According to r2SCAN meta-GGA, C3 S2 Ta4 (R3m) has a formation enthalpy of -0.88 eV/atom.
At the BLYP level, CeNi2Al3 (P6/mmm) shows a formation enthalpy of -0.65 eV/atom.
At the r2SCAN meta-GGA level, Am1 O5 Te1 (P-1) shows a formation enthalpy of -1.84 eV/atom.
According to r2SCAN meta-GGA, Sr2TiZrO6 (C2/m) has a formation enthalpy of -3.51 eV/atom.